Crystal & Symmetry & Theory & Result \\
\hline
Al$_3$ScN$_4$ & C2/m, monoclinic & MACE-MPA-0 (machine-learned potential) & unit cell volume 344.9 Å³; number of atoms in the cell 32 \\
SnNi$_4$ScH & F-43m, cubic & r2SCAN meta-GGA & volume of the unit cell 338.0 Å³; number of formula units Z 4; volume per atom 12.07 Å³ \\
ZrCdK$_2$O$_4$ & I-4, tetragonal & DFT (PBEsol) & volume of the unit cell 297.2 Å³; number of formula units Z 2 \\
L12 Ni$_3$Ge & - & DFT (PBE) & unit cell volume 45.83 Å³; number of atoms in the cell 4 \\
NiSr$_2$ & P-3m1, trigonal & r2SCAN+rVV10 & unit cell volume 220.6 Å³; number of atoms in the cell 6; volume per atom 36.76 Å³ \\
MoAgPt & Cmmm & r2SCAN+SOC & unit cell volume (Z = 4) 189.7 Å³ \\
WMoO6 & Pm & LDA+U & volume of the conventional unit cell 95.74 Å³; number of formula units Z 1 \\
Sr2SnWO6 & P21/c & r2SCAN+U & volume of the unit cell (20 atoms) 292.6 Å³ \\
CoRu$_7$ & Pmmm, orthorhombic & PET-OMat-S (machine-learned potential) & unit cell volume (Z = 1) 107.7 Å³; volume per atom 13.46 Å³ \\
AuGeTe$_4$ & C2/m, monoclinic & HSE06 hybrid DFT & cell volume V 323.7 Å³; number of atoms in the cell 12 \\
HfTa3CN3 & Pm-3m & BEEF-vdW & cell volume V 88.96 Å³; number of atoms in the cell 8 \\
Ga$_3$AgCa$_2$ & Cm, monoclinic & r2SCAN meta-GGA & conventional cell volume (12 atoms) 257.2 Å³ \\
NiB & Pm-3m & DFT (PBE) & conventional cell volume (2 atoms) 15.95 Å³; volume per atom 7.973 Å³ \\
ZnIrRh$_6$ & C2/m, monoclinic & r2SCAN meta-GGA & volume of the unit cell (16 atoms) 219.7 Å³ \\
PdTiSi & P-62m, hexagonal & mBEEF & cell volume V 130.7 Å³; number of atoms in the cell 9 \\
Rh7Ag2In8 & I4/mmm & DFT (PBEsol) & cell volume V (Z = 2) 563.7 Å³; volume per atom 16.58 Å³ \\
W2MoSiGe5 & C2 & DFT (PBEsol) & unit cell volume (18 atoms) 263.6 Å³; volume per atom 14.64 Å³ \\
vanadyl molybdate (VMoO$_5$) & Cc, monoclinic & r2SCAN meta-GGA & volume of the unit cell 306.0 Å³; number of formula units Z 4 \\
V$_8$SrO$_{20}$ & P2, monoclinic & HSE06 hybrid DFT & unit cell volume (29 atoms) 435.6 Å³; volume per atom 15.02 Å³ \\
O20P4PbPr6 & #2 & HSE06 hybrid DFT & unit-cell volume 434.3 Å³; number of formula units Z 1 \\
Ca$_3$Ba$_3$SeS$_5$ & Cm, monoclinic & r2SCAN-L & cell volume V 671.2 Å³; number of atoms in the cell 24 \\
TiHf$_4$SSe$_9$ & Cm, monoclinic & r2SCAN+D3(BJ) & volume of the conventional unit cell 730.8 Å³; number of formula units Z 2 \\
Sc2HfSe4 & P2/m & r2SCAN+rVV10 & unit cell volume 154.0 Å³; number of formula units Z 1 \\
ZrHf$_3$Y$_4$Sb$_4$ & C2/m, monoclinic & HSE06 hybrid DFT & unit cell volume 600.1 Å³; number of formula units Z 2 \\